When Cu2O [Pn-3m] is calculated with PET-OMat-S (machine-learned potential), the unit cell volume (6 atoms) is 78.56 Å³ and the volume per atom is 13.09 Å³. When Au2Ga3 intermetallic [P-3m1, No. 164] is calculated with r2SCAN+rVV10, the unit-cell volume (Z = 1) is 93.10 Å³. When Mn3O4 [I41/amd] is calculated with r2SCAN+U, the unit cell volume (28 atoms) is 316.7 Å³ and the volume per atom is 11.31 Å³. We ran PET-MAD-S 1.6+D3(BJ) (machine-learned potential) on Mo2Se3Te [Imm2, No. 44] and found that its cell volume V is 525.9 Å³ and its number of formula units Z is 4. When SnSi7Ge8 [Cm] is calculated with GGA-PBE, the cell volume V is 729.9 Å³, the number of atoms in the cell is 32 and the volume per atom is 22.81 Å³. We ran OFR2 on MgO2 [Cmcm] and found that its cell volume (12 atoms) is 120.5 Å³. When PdNi [P-3m1] is calculated with MACE-MPA-0 (machine-learned potential), the unit-cell volume is 53.52 Å³ and the number of atoms in the cell is 4. When strontium palladium silicide (SrPd2Si2) [P4/nmm, No. 129] is calculated with GGA-PBEsol, the volume of the conventional unit cell is 180.6 Å³ and the number of formula units Z is 2. When Er3Rh2In3 intermetallic [P-62m, No. 189] is calculated with r2SCAN meta-GGA, the conventional cell volume (Z = 1) is 176.2 Å³. When In6As3SbP2 [P31m] is calculated with PET-OMAD-S+D3(BJ) (machine-learned potential), the unit cell volume (Z = 1) is 327.3 Å³ and the volume per atom is 27.27 Å³. We ran r2SCAN+rVV10 on radium beryllium chloride (RaBe2Cl6) [P1, No. 1] and found that its volume of the conventional unit cell is 207.4 Å³, its number of formula units Z is 1 and its volume per atom is 23.04 Å³. When Mn2FeAl intermetallic [Pmm2, No. 25] is calculated with r2SCAN meta-GGA, the unit cell volume is 53.08 Å³ and the number of formula units Z is 1. When barium aluminum silicide (Ba2Al3Si) [P-6m2, No. 187] is calculated with r2SCAN+SOC, the cell volume V (6 atoms) is 178.4 Å³. We ran GGA-PBEsol on AgIn3 [Cmmm] and found that its volume of the unit cell (Z = 2) is 181.6 Å³ and its volume per atom is 22.71 Å³. We ran r2SCAN meta-GGA on KAuCd2 intermetallic [Cmcm, No. 63] and found that its unit-cell volume (Z = 4) is 417.0 Å³ and its volume per atom is 26.06 Å³. When Br5ClCs2Ge [I4mm, No. 107] is calculated with r2SCAN meta-GGA, the cell volume is 623.5 Å³ and the number of formula units Z is 2.